Computed values

Calculations on Heusler ScPd2Sn (Fm-3m) with r2SCAN meta-GGA yield a cell volume V (Z = 4) of 280.0 Å³ and a volume per atom of 17.50 Å³. With r²SCAN+U, we obtain for Co3TeO6 (C2/c, no. 15) a cell volume V of 1358 Å³ and a number of atoms in the cell of 120. With MACE-MPA-0 (machine-learned potential), we obtain for Ir5Ni intermetallic (P4/mmm, no. 123) a unit cell volume (6 atoms) of 83.42 Å³ and a volume per atom of 13.90 Å³. Calculations on rock-salt ScN (Fm-3m) with DFT (PBEsol) yield a unit-cell volume (Z = 4) of 89.46 Å³. With MACE-MPA-0 (machine-learned potential), we obtain for TiCr3N4 (Pm-3m) (remark: not the ground state) a unit cell volume (8 atoms) of 68.05 Å³. With DFT-LDA, we obtain for the osmium germanide OsGe2 (C2/m, no. 12) a volume of the unit cell of 182.6 Å³ and a number of atoms in the cell of 12. With r2SCAN meta-GGA, we obtain for Ni2In-type MnNiGa a unit-cell volume of 77.82 Å³ and a number of atoms in the cell of 6. With DFT (PBEsol), we obtain for ScTi2Cr3 (P4/mmm) (remark: doubtful) a cell volume V of 89.90 Å³ and a number of formula units Z of 1. With PET-MAD-S 1.6+D3(BJ) (machine-learned potential), we obtain for Na2Pt intermetallic (Fm-3m, no. 225) a conventional cell volume of 294.2 Å³ and a number of formula units Z of 4. Calculations on the platinum zinc silicide Pt7ZnSi2 (I4/mmm, no. 139) with DFT (PBEsol) yield a volume of the unit cell (Z = 2) of 300.4 Å³. With r2SCAN meta-GGA, we obtain for Cu3Zn intermetallic (P63/mmc, no. 194) a unit cell volume of 95.56 Å³ and a number of atoms in the cell of 8. With DFT (PBEsol), we obtain for CsHS (P21/m, no. 11) a cell volume V of 176.8 Å³, a number of atoms in the cell of 6 and a volume per atom of 29.47 Å³.